DFT results

Calculations on the barium scandium oxide Ba2Sc2O5 [C2/m] with PBEsol yield a unit cell volume of 290.7 Å³ and a number of atoms in the cell of 18.
With r2SCAN+D4, we obtain for SClF [P2_1] a conventional cell volume of 125.6 Å³, a number of atoms in the cell of 6 and a volume per atom of 20.94 Å³.
Calculations on Sn [Pm-3m] with PBEsol yield a unit cell volume (1 atom) of 27.98 Å³.
Calculations on Ag2SiSn [P4/mmm] with MACE-MPA-0 (machine-learned potential) yield a unit cell volume of 78.11 Å³ and a number of formula units Z of 1.